Computed values

[DFT (r2SCAN)] LuTiO3 [P63/mmc] (remark: the magnetic order is undecided): net magnetic moment = 0.55 μB/formula unit
[WC] Mn3Ga [Pm-3n] (remark: another spin order may be lower): net magnetic moment = 1.14 μB/formula unit
[DFT (r2SCAN)] K2MgSiS4 [C2]: net magnetic moment = 0.00 μB/formula unit
[DFT (r2SCAN)] SrIrO4 [I41/a]: net magnetic moment = 0.00 μB/formula unit